Computed values

compound & symmetry & functional & field gradient Vzz (Y) [×10²¹ V/m²] & field gradient's asymmetry (Y) & field gradient Vzz (Sc) [×10²¹ V/m²] & field gradient's asymmetry (Sc) & quadrupole coupling size (Sc) [MHz] & highest NQR line (Sc) [MHz] \\
\hline
tetragonal YScV$_2$O$_8$ & I-4m2, #119 & r2SCAN & 7.80 & 0.00 & 2.17 & 0.00 & 11.5 & 2.47 \\